Within DFT (r2SCAN), Pd₆NiTa₂ (Fmmm, No. 69) is found to have a colour CIELAB (L*) of 80, a colour CIELAB (a*) of 0.00, a colour CIELAB (b*) of 1 and a colour CIELAB (C*) of 1.

Pd₅SbTe (P4/mmm, No. 123) was studied in DFT (r2SCAN), where its colour CIELAB (L*) equals 74, its colour CIELAB (a*) equals 5, its colour CIELAB (b*) equals 8 and its colour CIELAB (C*) equals 9.

Within DFT (r2SCAN), Au₂La₃Si₃ (Cmcm, No. 63) is found to have a colour CIELAB (L*) of 74, a colour CIELAB (a*) of 0.00, a colour CIELAB (b*) of 4 and a colour CIELAB (C*) of 4.

ZnPd₄Sr₂Sb₃ (P-4m2, No. 115) was studied in DFT (r2SCAN), where its colour CIELAB (L*) equals 78, its colour CIELAB (a*) equals -2, its colour CIELAB (b*) equals 16 and its colour CIELAB (C*) equals 17.

Mo₂WTa₂Si₃ (Ibam, No. 72) was studied in DFT (r2SCAN), where its colour CIELAB (L*) equals 79, its colour CIELAB (a*) equals 1, its colour CIELAB (b*) equals 1 and its colour CIELAB (C*) equals 1.

Within DFT (r2SCAN), Au₅Pd₆Mg (Cmmm, No. 65) is found to have a colour CIELAB (L*) of 82, a colour CIELAB (a*) of 1, a colour CIELAB (b*) of 7 and a colour CIELAB (C*) of 7.

Within DFT (r2SCAN), InZnTiMg (Pmmm, No. 47) is found to have a colour CIELAB (L*) of 77, a colour CIELAB (a*) of -1, a colour CIELAB (b*) of 7 and a colour CIELAB (C*) of 7.

Within DFT (r2SCAN), Cu₂TlS₂ (I4/mmm, No. 139) is found to have a colour CIELAB (L*) of 63, a colour CIELAB (a*) of -8, a colour CIELAB (b*) of 10 and a colour CIELAB (C*) of 13.

Within DFT (r2SCAN), In₄AuPt₃Ba₂ (P-4m2, No. 115) is found to have a colour CIELAB (L*) of 83, a colour CIELAB (a*) of -4, a colour CIELAB (b*) of 12 and a colour CIELAB (C*) of 13.

Within DFT (r2SCAN), Ga₂Ag₈Mg (C2/m, No. 12) is found to have a colour CIELAB (L*) of 89, a colour CIELAB (a*) of 0.00, a colour CIELAB (b*) of 2 and a colour CIELAB (C*) of 2.

YLa₆S₈ (Fm-3m, No. 225) was studied in r²SCAN+rVV10, where its colour CIELAB (L*) equals 39, its colour CIELAB (a*) equals 2, its colour CIELAB (b*) equals -2 and its colour CIELAB (C*) equals 3.

InZnMg (P6₃/mmc, No. 194) was studied in DFT (r2SCAN), where its colour CIELAB (L*) equals 93, its colour CIELAB (a*) equals 2, its colour CIELAB (b*) equals -1 and its colour CIELAB (C*) equals 2.

Within DFT (r2SCAN), Nb2Co2Ga (P4/mbm) is found to have a colour CIELAB (L*) of 81, a colour CIELAB (a*) of 1, a colour CIELAB (b*) of -1 and a colour CIELAB (C*) of 2.

Within DFT (r2SCAN), InPt₂Sr (Pmma, No. 51) is found to have a colour CIELAB (L*) of 79, a colour CIELAB (a*) of 3, a colour CIELAB (b*) of 6 and a colour CIELAB (C*) of 6.

Within DFT (r2SCAN), In₁₂AgLa₄ (Im-3m, No. 229) is found to have a colour CIELAB (L*) of 87, a colour CIELAB (a*) of 0.00, a colour CIELAB (b*) of 6 and a colour CIELAB (C*) of 6.

AlAu₃Ba₂ (Pmm2, No. 25) was studied in DFT (r2SCAN), where its colour CIELAB (L*) equals 74, its colour CIELAB (a*) equals 1, its colour CIELAB (b*) equals 4 and its colour CIELAB (C*) equals 4.

PtYCa₂ (P4mm, No. 99) was studied in DFT (r2SCAN), where its colour CIELAB (L*) equals 84, its colour CIELAB (a*) equals -2, its colour CIELAB (b*) equals 15 and its colour CIELAB (C*) equals 16.

SrPtAsO6 (P312) was studied in DFT (r2SCAN), where its colour CIELAB (L*) equals 38, its colour CIELAB (a*) equals 2, its colour CIELAB (b*) equals -7 and its colour CIELAB (C*) equals 8.

Y3Al3Si2 (Cmcm) was studied in DFT (r2SCAN), where its colour CIELAB (L*) equals 77, its colour CIELAB (a*) equals 1, its colour CIELAB (b*) equals 1 and its colour CIELAB (C*) equals 2.

Al₂WTa (Pm, No. 6) was studied in DFT (r2SCAN), where its colour CIELAB (L*) equals 78, its colour CIELAB (a*) equals -1, its colour CIELAB (b*) equals 3 and its colour CIELAB (C*) equals 3.

Within DFT (r2SCAN), Ta4Nb3Mo (P4/mmm) is found to have a colour CIELAB (L*) of 75, a colour CIELAB (a*) of 4, a colour CIELAB (b*) of -2 and a colour CIELAB (C*) of 4.

Within DFT (r2SCAN), GaRuLa (P4/nmm, No. 129) is found to have a colour CIELAB (L*) of 78, a colour CIELAB (a*) of -2, a colour CIELAB (b*) of 5 and a colour CIELAB (C*) of 5.

lanthanum diselenide (I4/mmm, No. 139) was studied in r²SCAN+rVV10, where its colour CIELAB (L*) equals 55, its colour CIELAB (a*) equals 16, its colour CIELAB (b*) equals 5 and its colour CIELAB (C*) equals 16.

Within DFT (r2SCAN), Ba2MgAu7 (P-4m2) is found to have a colour CIELAB (L*) of 78, a colour CIELAB (a*) of -2, a colour CIELAB (b*) of 13 and a colour CIELAB (C*) of 14.

AlPt₅Sc₂ (Pbam, No. 55) was studied in DFT (r2SCAN), where its colour CIELAB (L*) equals 82, its colour CIELAB (a*) equals -3, its colour CIELAB (b*) equals 3 and its colour CIELAB (C*) equals 4.

Pa₂GeAs₃ (P-4m2, No. 115) was studied in DFT (r2SCAN), where its colour CIELAB (L*) equals 78, its colour CIELAB (a*) equals 0.00, its colour CIELAB (b*) equals -1 and its colour CIELAB (C*) equals 1.

CoLa₂Ge (P2₁/m, No. 11) was studied in DFT (r2SCAN), where its colour CIELAB (L*) equals 74, its colour CIELAB (a*) equals 2, its colour CIELAB (b*) equals -1 and its colour CIELAB (C*) equals 2.

Within DFT (r2SCAN), Sc3Cu4Ge2 (P-62m) is found to have a colour CIELAB (L*) of 76, a colour CIELAB (a*) of 1, a colour CIELAB (b*) of 0.00 and a colour CIELAB (C*) of 1.

Ni2Au2In (Imma) was studied in DFT (r2SCAN), where its colour CIELAB (L*) equals 78, its colour CIELAB (a*) equals 1, its colour CIELAB (b*) equals 2 and its colour CIELAB (C*) equals 3.

Within DFT (r2SCAN), Pt₅MnSb (P4/mmm, No. 123) is found to have a colour CIELAB (L*) of 84, a colour CIELAB (a*) of -1, a colour CIELAB (b*) of 1 and a colour CIELAB (C*) of 1.

Within r²SCAN+rVV10, ScY₄Te₅ (I4/m, No. 87) is found to have a colour CIELAB (L*) of 55, a colour CIELAB (a*) of 23, a colour CIELAB (b*) of 19 and a colour CIELAB (C*) of 29.

Within DFT (r2SCAN), Ni2GaGe2 (Pmmn) is found to have a colour CIELAB (L*) of 82, a colour CIELAB (a*) of -3, a colour CIELAB (b*) of 5 and a colour CIELAB (C*) of 6.